Computed values

| crystal | symmetry | system | theory | remark | result | lab value |
|---|---|---|---|---|---|---|
| SrCo2SbF8 | P-1 | - | HSE06 | - | theoretical band gap 0.00 eV | - |
| Li3PSSe3 | Cm | - | PET-OMat-S (machine-learned potential) | - | lowest optical phonon at the zone centre (negative if imaginary) 59.79 cm⁻¹ | - |
| 2H-CuAlO2 | P63/mmc | B substituting for Cu, 1 in 8 | r2SCAN | - | theoretical widest gap near the Fermi level 1.192 eV; theoretical gap between filled and empty levels 1.192 eV | - |
| Al(111)/rhombohedral Al2O3(0001) | - | - | r²SCAN+rVV10 | - | shortest distance across 2.01 Å; interface dipole 0.56 eV | - |
| BaTi2O5(10-1)/GaAs(110) heterointerface | - | - | r²SCAN+rVV10 with HSE06 band edges | - | valence offset (film less substrate) -2.86 eV; conduction offset (film less substrate) -0.598 eV | - |
| LaAg6Zn2 | P4/mmm | - | r2SCAN | - | formation energy -0.15 eV per atom | - |
| CuAu-ordered copper indium sulfide | - | - | Boltzmann equation in r²SCAN | - | share of the lattice thermal conductivity that is tunnelling between modes at 300 K by the Boltzmann equation in r2SCAN 0.68 %; ratio of the lattice thermal conductivity in r2SCAN at 300 K in the best direction to that in the worst 1.17; lattice thermal conductivity in r2SCAN at 300 K in the worst direction 8.53 W/(m K); mean width of the phonons, as a share of their frequency, in r2SCAN at 300 K 1.8 %; mean lattice thermal conductivity at 300 K by the Boltzmann equation in r2SCAN 9.49 W/(m K) | CuInS2 (chalcopyrite, I-42d): thermal conductivity = 0.037 W/(cm K), or 3.7 W/(m K) |
| amorphous Fe50Co31B10W9 | - | - | r2SCAN | a learned potential made the glass | density 9.315 g/cm³; mean coordination 12.375; mean bond length 2.530 Å; formation energy 0.114 eV/atom | - |
| YCo2CP | Cmcm | - | r2SCAN | - | field gradient Vzz (Y) 5.24 ×10²¹ V/m²; field gradient's asymmetry (Y) 0.57; field gradient Vzz (Co) 2.41 ×10²¹ V/m²; field gradient's asymmetry (Co) 0.85; quadrupole coupling size (Co) 24.5 MHz; highest NQR line (Co) 4.85 MHz | - |
| RaDyAgS3 | C2/m | - | r²SCAN+rVV10 shifted to the HSE06 gap | - | refractive index at 589 nm (nearly perpendicular to the bc plane) 2.54; refractive index at 589 nm (at 3° from c) 2.58; refractive index at 589 nm (along b) 2.62 | - |
| MgAlB4 | P6/mmm | substitutional Ag on the Mg site, 1 in 4 | r2SCAN | - | substitution energy 2.24 eV | - |
| Ba3GeSe4 | Pmn21 | - | r²SCAN+rVV10 | - | electron mass (along c) 0.31 m_e; electron mass (along b) 0.31 m_e; electron mass (along a) 49 m_e | - |